Calculated properties

Crystal & Symmetry & System & Theory & Distance between the film's outermost nuclei other than H [Å] & Shortest distance between two atoms other than H [Å] \\
\hline
SnSiGe2 & Imm2 & (110) surface, 3.9 Å film, hydrogen-capped & r2SCAN meta-GGA & 3.839 & 2.353 \\